Calculated properties

AgGa$_8$Pd$_2$ (space group C2/m)
functional: r²SCAN
energy above the convex hull: 103 meV per atom
cohesive energy (E$_{coh}$): 3.22 eV per atom
electronic density of states at the Fermi level N(E$_F$): 0.28 per eV per atom
Sommerfeld constant without mass enhancement: 7.2 mJ/(mol K²)
calculated density: 7.44 g/cm3

Al$_3$Nb$_4$ (space group P6/mmm)
functional: r²SCAN
energy above the convex hull: 41 meV per atom
cohesive energy (E$_{coh}$): 5.55 eV per atom
electronic density of states at the Fermi level N(E$_F$): 0.84 per eV per atom
Sommerfeld constant without mass enhancement: 13.86 mJ/(mol K²)
calculated density: 6.41 g/cm3

CrCu$_3$Pd$_6$ (space group P2$_1$/m)
functional: r²SCAN
energy above the convex hull: 42 meV per atom
cohesive energy (E$_{coh}$): 4.07 eV per atom
electronic density of states at the Fermi level N(E$_F$): 0.71 per eV per atom
Sommerfeld constant without mass enhancement: 16.8 mJ/(mol K²)
calculated density: 10.53 g/cm3

Na$_4$P$_3$ (space group Cmcm)
functional: r²SCAN
energy above the convex hull: 3 meV per atom
cohesive energy (E$_{coh}$): 2.57 eV per atom
electronic density of states at the Fermi level N(E$_F$): 0.14 per eV per atom
Sommerfeld constant without mass enhancement: 2.24 mJ/(mol K²)
calculated density: 2.02 g/cm3

Br$_8$Cu$_2$MnRb$_3$ (space group P$\bar{3}$m1)
functional: r²SCAN+U+rVV10
energy above the convex hull: 52 meV per atom
electronic density of states at the Fermi level N(E$_F$): 0.32 per eV per atom
Sommerfeld constant without mass enhancement: 10.6 mJ/(mol K²)
calculated density: 4.06 g/cm3

La$_3$P$_5$Sc (space group P6$_3$/mcm)
functional: r²SCAN
energy above the convex hull: 167 meV per atom
cohesive energy (E$_{coh}$): 5.08 eV per atom
electronic density of states at the Fermi level N(E$_F$): 0.27 per eV per atom
Sommerfeld constant without mass enhancement: 5.85 mJ/(mol K²)
calculated density: 5.12 g/cm3

Sr2RuAlSe6 (space group Fm-3m)
functional: PBEsol+DMFT
electronic heat capacity coefficient: 45.58 mJ/(mol K²)

Ni$_6$SbZn (space group P$\bar{6}$m2)
functional: r²SCAN
energy above the convex hull: 24 meV per atom
cohesive energy (E$_{coh}$): 4.10 eV per atom
electronic density of states at the Fermi level N(E$_F$): 0.63 per eV per atom
Sommerfeld constant without mass enhancement: 11.92 mJ/(mol K²)
calculated density: 9.49 g/cm3
formation energy with SOC: -0.102 eV per atom

MnOSb (space group P4/nmm)
functional: r²SCAN+rVV10
energy above the convex hull: 142 meV per atom
cohesive energy (E$_{coh}$): 4.18 eV per atom
electronic density of states at the Fermi level N(E$_F$): 0.26 per eV per atom
Sommerfeld constant without mass enhancement: 1.83 mJ/(mol K²)
calculated density: 5.50 g/cm3
formation energy with SOC: -1.149 eV per atom

CuNa$_2$O$_4$Zr (space group C2/m)
functional: a learned potential, harmonic, on a structure that the potential relaxed and DFT didn't
upper-to-lower edge frequency ratio of the lowest phonon band gap (machine-learning potential, 1 if no gap): 1
vibrational zero-point energy calculated with a machine learning force field: 58.3 meV per atom
MLIP vibrational entropy S$_{vib}$ at 298 K: 163.2 J/(mol K)

Cr5S8 (space group C2/m)
functional: r²SCAN, harmonic
r2SCAN ratio of the top to the bottom of the first phonon gap (1 if gapless): 1
r2SCAN ZPE: 46.1 meV per atom
vibrational entropy S$_{vib}$ at 298 K (r2SCAN): 311 J/(mol K)

ScTi2BiO6 (space group I4mm)
functional: PBEsol+DMFT
electronic heat capacity coefficient: 72.85 mJ/(mol K²)

Ti6O (space group P-31c), +2% biaxial strain in the (0001) plane, other dimensions held
functional: PBEsol+DMFT
electronic heat capacity coefficient: 13.650 mJ/(mol K²)

RbSn$_3$ (space group P6$_3$/mmc)
functional: r²SCAN, harmonic, at constant volume
harmonic phonon specific heat C$_{ph}$ at 298 K using the r2SCAN functional: 98.4 J/(mol K)

BiMnO$_3$ (space group Pnma)
functional: harmonic phonons (r²SCAN+U, with PBEsol+U's Born charges)
high-to-low edge ratio of the lowest vibrational band gap in r2SCAN with a Hubbard U correction (1 if no gap exists): 1
r2SCAN+U ZPE: 52.7 meV per atom
vibrational contribution to the entropy at T = 298 K from r2SCAN with a Hubbard U correction: 122.5 J/(mol K)
vibrational heat capacity C$_v$ at 298 K from r2SCAN+U harmonic phonons: 104.0 J/(mol K)

AgCo$_4$Ga$_2$Ni (space group R$\bar{3}$m)
functional: PBEsol+DMFT
electronic heat capacity coefficient: 111.04 mJ/(mol K²)

Sr12MgZn5 (space group Immm)
functional: r²SCAN
energy above the convex hull: 25 meV per atom
cohesive energy (E$_{coh}$): 1.80 eV per atom
electronic density of states at the Fermi level N(E$_F$): 0.78 per eV per atom
Sommerfeld constant without mass enhancement: 33.3 mJ/(mol K²)
calculated density: 3.26 g/cm3

FeIr$_6$V (space group P4/mmm)
functional: r²SCAN
energy above the convex hull: 10 meV per atom
cohesive energy (E$_{coh}$): 6.83 eV per atom
electronic density of states at the Fermi level N(E$_F$): 0.86 per eV per atom
Sommerfeld constant without mass enhancement: 16.24 mJ/(mol K²)
calculated density: 18.93 g/cm3
formation energy with SOC: -0.327 eV per atom

Ga4PAs3 (space group I-42m)
functional: GGA-PBEsol
lowest q = 0 optical phonon frequency ν$_{opt}$ (minus sign if imaginary): 78.07 cm-1
direction-averaged CLTE at 300 K: 5.411 ppm/K
mean Gruneisen parameter ⟨γ⟩ (300 K): 0.696
Cp (300 K): 183.92 J/(mol K)
absolute entropy at 298.15 K: 252.00 J/(mol K)

Ba5Sr2Ta3O15 (space group I4)
functional: r²SCAN
energy above the convex hull: 25 meV per atom
cohesive energy (E$_{coh}$): 6.38 eV per atom
electronic density of states at the Fermi level N(E$_F$): 0.36 per eV per atom
Sommerfeld constant without mass enhancement: 21.5 mJ/(mol K²)
calculated density: 7.00 g/cm3
formation energy with SOC: -3.166 eV per atom

CoMn$_7$ (space group Fm$\bar{3}$m)
functional: PBEsol+DMFT
electronic heat capacity coefficient: 52.912 mJ/(mol K²)

As$_2$LaRu$_2$ (space group I4/mmm)
functional: r²SCAN
energy above the convex hull: 8 meV per atom
cohesive energy (E$_{coh}$): 5.32 eV per atom
electronic density of states at the Fermi level N(E$_F$): 0.47 per eV per atom
Sommerfeld constant without mass enhancement: 5.55 mJ/(mol K²)
calculated density: 8.55 g/cm3

BeNaSb (space group P6$_3$/mmc)
functional: r²SCAN
vibrational entropy at 50 K: 12.3 J/(mol K)
vibrational entropy at 100 K: 35.7 J/(mol K)
vibrational entropy at 200 K: 71.1 J/(mol K)
vibrational entropy at 298 K: 96.3 J/(mol K)
vibrational entropy at 600 K: 144.9 J/(mol K)
vibrational entropy at 1000 K: 182.1 J/(mol K)

Hf$_4$N$_5$Sc (space group I4/m)
functional: r²SCAN
vibrational entropy at 50 K: 13 J/(mol K)
vibrational entropy at 100 K: 54 J/(mol K)
vibrational entropy at 200 K: 137 J/(mol K)
vibrational entropy at 298 K: 208 J/(mol K)
vibrational entropy at 600 K: 360 J/(mol K)
vibrational entropy at 1000 K: 483 J/(mol K)

Ca$_3$Cl$_2$Cu$_2$O$_4$ (space group I4/mmm)
functional: r²SCAN
constant-volume heat capacity at 50 K: 41 J/(mol K)
constant-volume heat capacity at 100 K: 123 J/(mol K)
constant-volume heat capacity at 200 K: 205 J/(mol K)
constant-volume heat capacity at 298 K: 236 J/(mol K)
constant-volume heat capacity at 600 K: 263 J/(mol K)
constant-volume heat capacity at 1000 K: 271 J/(mol K)

Ta2CoAl3 (space group R-3m)
functional: PBEsol+DMFT
electronic heat capacity coefficient: 13.926 mJ/(mol K²)

Au4TiCu (space group C2/m), 2 + 2 superlattice
functional: PBEsol+DMFT
electronic heat capacity coefficient: 9.816 mJ/(mol K²)

FNa$_2$S$_2$V (space group C2/m), +1.12% shear strain between [010] and [100]
functional: PBEsol+DMFT
electronic heat capacity coefficient: 11.796 mJ/(mol K²)

DyAs (space group Fm-3m)
functional: r²SCAN
constant-volume heat capacity at 50 K: 18.0 J/(mol K)
constant-volume heat capacity at 100 K: 36.4 J/(mol K)
constant-volume heat capacity at 200 K: 45.8 J/(mol K)
constant-volume heat capacity at 298 K: 48.0 J/(mol K)
constant-volume heat capacity at 600 K: 49.4 J/(mol K)
constant-volume heat capacity at 1000 K: 49.8 J/(mol K)

Sr6In2NF (space group Fm-3m)
functional: r²SCAN+rVV10
energy above the convex hull: 0.0 meV per atom
cohesive energy (E$_{coh}$): 3.41 eV per atom
electronic density of states at the Fermi level N(E$_F$): 0.34 per eV per atom
Sommerfeld constant without mass enhancement: 8.0 mJ/(mol K²)
calculated density: 4.50 g/cm3

Hf$_3$MnN (space group Cmcm)
functional: PBEsol+DMFT
electronic heat capacity coefficient: 11.525 mJ/(mol K²)

MoNi$_7$ (space group Fm$\bar{3}$m)
functional: PBEsol+DMFT
electronic heat capacity coefficient: 29.640 mJ/(mol K²)